First-principles data

Within DFT-r2SCAN, hexagonal MgWN₂ (magnesium tungsten nitride) in P6₃/mmc is found to have a bulk modulus K of 279 GPa.
cubic MgIrPdGa intermetallic in F4̄3m was studied in DFT-r2SCAN, where its bulk modulus K equals 170 GPa.
Within DFT-r2SCAN, orthorhombic YNiGa₄ intermetallic in Cmcm is found to have a bulk modulus K of 98 GPa.
Within DFT-r2SCAN, hexagonal HfOs₂ intermetallic in P6₃/mmc is found to have a bulk modulus K of 290 GPa.
Within DFT-PBEsol, rock-salt ScAs in Fm-3m is found to have a bulk modulus K of 93 GPa.
tetragonal ordered Cs₀.₅Na₀.₅I in P4/mmm was studied in DFT-PBEsol, where its bulk modulus K equals 12 GPa.
hexagonal SrRu₃Rh₃As₄ (strontium ruthenium rhodium arsenide) in P6̄m2 was studied in DFT-PBE, where its bulk modulus K equals 178 GPa.
Hf3ZrNi4Sn4 in P-43m was studied in DFT-PBEsol, where its bulk modulus K equals 139 GPa.